{"formula": "Pt8Zn", "sg": "I4/mmm", "xc": "the Boltzmann equation for a metal (r2SCAN, scaled by Ziman's formula, with PBEsol's spin-orbit correction)", "Ziman resistivity ρe-ph at T = 77 K (r²SCAN plus SOC correction, if any) [micro-ohm cm]": 3.77}
{"formula": "Ga1 Pt1", "sg": "P213, cubic", "xc": "the Boltzmann equation for a metal (r2SCAN, scaled by Ziman's formula, with PBEsol's spin-orbit correction)", "Ziman resistivity ρe-ph at T = 77 K (r²SCAN plus SOC correction, if any) [micro-ohm cm]": 6.72}